Calculated properties

Formula; Symmetry; Functional; Result; expt.
Cr₄Mn₅Al; P4/mmm, tetragonal; r2SCAN; "ΔE_hull 34 meV/atom; cohesive energy (E_coh) 3.41 eV per atom; D(E_F) 0.61 per eV per atom; bare Sommerfeld coefficient 14.3 mJ/(mol K²); mass density 5.96 g/cc"; -
La₂Fe₂Ge₂N; C2/m, monoclinic; r2SCAN; "ΔE_hull 4 meV/atom; cohesive energy (E_coh) 5.03 eV per atom; D(E_F) 0.38 per eV per atom; bare Sommerfeld coefficient 6.16 mJ/(mol K²); mass density 6.86 g/cc"; -
Sr₈ZnIn₂; C2/m, monoclinic; r2SCAN; "ΔE_hull 18 meV/atom; cohesive energy (E_coh) 2.14 eV per atom; D(E_F) 0.52 per eV per atom; bare Sommerfeld coefficient 13.4 mJ/(mol K²); mass density 3.69 g/cc"; -
CaY₃Ni₈; R3m, rhombohedral; r2SCAN; "ΔE_hull 18 meV/atom; cohesive energy (E_coh) 4.61 eV per atom; D(E_F) 0.65 per eV per atom; bare Sommerfeld coefficient 18.5 mJ/(mol K²); mass density 7.15 g/cc"; -
Ce₂NiGa₁₀; I4/mmm, tetragonal; r2SCAN; "ΔE_hull 0.0 meV/atom; cohesive energy (E_coh) 3.66 eV per atom; D(E_F) 0.23 per eV per atom; bare Sommerfeld coefficient 7.2 mJ/(mol K²); mass density 7.10 g/cc"; -
SrCuIn; C2/m, monoclinic; r2SCAN; "ΔE_hull 54 meV/atom; cohesive energy (E_coh) 3.02 eV per atom; D(E_F) 0.57 per eV per atom; bare Sommerfeld coefficient 3.99 mJ/(mol K²); mass density 5.66 g/cc"; -
YZn5Ga2; Immm; r2SCAN; "ΔE_hull 63 meV/atom; cohesive energy (E_coh) 2.42 eV per atom; D(E_F) 0.27 per eV per atom; bare Sommerfeld coefficient 5.12 mJ/(mol K²); mass density 6.82 g/cc"; -
ZrTiTe₃; P2₁/m, monoclinic; r²SCAN+rVV10; "ΔE_hull 17 meV/atom; cohesive energy (E_coh) 4.65 eV per atom; D(E_F) 0.41 per eV per atom; bare Sommerfeld coefficient 4.80 mJ/(mol K²); mass density 6.48 g/cc; formation energy with SOC -0.966 eV per atom"; -
Sc₃SiSe; P2₁/m, monoclinic; r2SCAN; "ΔE_hull 102 meV/atom; cohesive energy (E_coh) 4.92 eV per atom; D(E_F) 0.81 per eV per atom; bare Sommerfeld coefficient 9.50 mJ/(mol K²); mass density 3.66 g/cc"; -
Ba₃Ag₂In; Cmmm, orthorhombic; r2SCAN; "ΔE_hull 38 meV/atom; cohesive energy (E_coh) 2.71 eV per atom; D(E_F) 0.63 per eV per atom; bare Sommerfeld coefficient 8.94 mJ/(mol K²); mass density 5.76 g/cc"; -
V₆WCr₅; Cmmm, orthorhombic; r2SCAN; "ΔE_hull 59 meV/atom; cohesive energy (E_coh) 4.41 eV per atom; D(E_F) 1.04 per eV per atom; bare Sommerfeld coefficient 29.5 mJ/(mol K²); mass density 7.99 g/cc; formation energy with SOC 0.042 eV per atom"; -
La₃PdZn₃; Imm2, orthorhombic; r2SCAN; "ΔE_hull 37 meV/atom; cohesive energy (E_coh) 3.37 eV per atom; D(E_F) 0.97 per eV per atom; bare Sommerfeld coefficient 15.96 mJ/(mol K²); mass density 6.77 g/cc"; -
Ac₂Fe₂Si₂C; C2/m, monoclinic; r2SCAN; "ΔE_hull 0.0 meV/atom; cohesive energy (E_coh) 5.17 eV per atom; D(E_F) 0.18 per eV per atom; bare Sommerfeld coefficient 2.94 mJ/(mol K²); mass density 7.50 g/cc; formation energy with SOC -0.413 eV per atom"; -
Ba2InSe4; P21/m; r²SCAN+rVV10; "ΔE_hull 45 meV/atom; cohesive energy (E_coh) 4.18 eV per atom; D(E_F) 0.07 per eV per atom; bare Sommerfeld coefficient 1.19 mJ/(mol K²); mass density 5.38 g/cc"; -
Y₂Ag₃Zn; Pmm2, orthorhombic; r2SCAN; "ΔE_hull 47 meV/atom; cohesive energy (E_coh) 3.36 eV per atom; D(E_F) 0.66 per eV per atom; bare Sommerfeld coefficient 9.36 mJ/(mol K²); mass density 7.31 g/cc"; -
PuAs (plutonium monoarsenide); Fm3̄m, cubic; r²SCAN+rVV10; "ΔE_hull 0.0 meV/atom; cohesive energy (E_coh) 4.75 eV per atom; D(E_F) 0.19 per eV per atom; bare Sommerfeld coefficient 0.88 mJ/(mol K²); mass density 10.19 g/cc; formation energy with SOC -1.361 eV per atom"; density 10.39 g/cm³ (NaCl type, X-ray density, X-ray diffraction)
Ba₂Sr₆RhPt; Fm3̄m, cubic; r2SCAN; "ΔE_hull 51 meV/atom; cohesive energy (E_coh) 2.88 eV per atom; D(E_F) 0.64 per eV per atom; bare Sommerfeld coefficient 15.2 mJ/(mol K²); mass density 4.07 g/cc; formation energy with SOC -0.264 eV per atom"; -
Y₄IrAl; F4̄3m, cubic; r2SCAN; "ΔE_hull 0.0 meV/atom; cohesive energy (E_coh) 5.11 eV per atom; D(E_F) 0.64 per eV per atom; bare Sommerfeld coefficient 9.06 mJ/(mol K²); mass density 6.16 g/cc; formation energy with SOC -0.569 eV per atom"; -
Sr₂Cu₄InSn₃; P4̄m2, tetragonal; r2SCAN; "ΔE_hull 28 meV/atom; cohesive energy (E_coh) 3.48 eV per atom; D(E_F) 0.40 per eV per atom; bare Sommerfeld coefficient 9.5 mJ/(mol K²); mass density 6.79 g/cc; formation energy with SOC -0.350 eV per atom"; -
Y₂Co₂Zn; P4/mbm, tetragonal; r2SCAN; "ΔE_hull 138 meV/atom; cohesive energy (E_coh) 3.93 eV per atom; D(E_F) 0.84 per eV per atom; bare Sommerfeld coefficient 9.90 mJ/(mol K²); mass density 6.32 g/cc"; -
Sc₅Pt₄Zn; P4/mmm, tetragonal; r2SCAN; "ΔE_hull 16 meV/atom; cohesive energy (E_coh) 5.57 eV per atom; D(E_F) 0.50 per eV per atom; bare Sommerfeld coefficient 11.7 mJ/(mol K²); mass density 9.99 g/cc; formation energy with SOC -1.120 eV per atom"; -
La₄Co₃O₁₀; P2₁/c, monoclinic; r²SCAN+U; "ΔE_hull 0.0 meV/atom; D(E_F) 0.07 per eV per atom; bare Sommerfeld coefficient 2.9 mJ/(mol K²); mass density 7.04 g/cc"; -
HfZrMnIr; F4̄3m, cubic; r2SCAN; "ΔE_hull 94 meV/atom; cohesive energy (E_coh) 6.15 eV per atom; D(E_F) 0.19 per eV per atom; bare Sommerfeld coefficient 1.76 mJ/(mol K²); mass density 12.83 g/cc; formation energy with SOC -0.554 eV per atom"; -
Ti₃AuIn₂; P4/mmm, tetragonal; r2SCAN; "ΔE_hull 23 meV/atom; cohesive energy (E_coh) 4.04 eV per atom; D(E_F) 0.45 per eV per atom; bare Sommerfeld coefficient 6.30 mJ/(mol K²); mass density 8.51 g/cc"; -